DFT results

| compound | space group | theory | net magnetic moment μ [μB/atom] |
|---|---|---|---|
| Ru$_3$O$_4$ | C222$_1$ | DFT-r2SCAN | 0.00 |